DFT results

1. BiCuNpO6 (space group Cc): r2SCAN+U volume 13.9 Å³ per atom